Calculated properties

HSE06 gives Mn3O2F4 in No. 12 a computed E_g (direct) of 2.20 eV.
r2SCAN predicts that CaPdZn in No. 189 has a spectral width of the hyperbolic regime of 0.00 eV and a mean imaginary dielectric constant ε₂ due to interband transitions at wavelengths of 800 to 2500 nm of 43.